r²SCAN gives HoCu2Si2 (space group I4/mmm) a bulk modulus of 128 GPa.
r²SCAN predicts that CdMoTeO6 (space group P-421m, no. 113) has a bulk modulus of 57 GPa.
r²SCAN predicts that Au$_3$InLa$_3$Mg$_2$ (space group Amm2, #38) has a bulk modulus of 67 GPa.
r²SCAN gives Bi$_2$CuO$_6$Sb (space group P2$_1$/c, #14) a bulk modulus of 76 GPa.
PBEsol predicts that AgGaGeO$_4$ (space group I$\bar{4}$, #82) has a bulk modulus of 73 GPa.
PET-MAD-S 1.6 (machine-learned potential) gives AsBaClMg (space group P4/nmm, #129) a bulk modulus of 36 GPa.
PBEsol predicts that Au$_2$V (space group Immm, #71) (remark: not the ground state) has a bulk modulus of 172 GPa.
PBEsol gives AuHfPd (space group I4mm, #107) a bulk modulus of 182 GPa.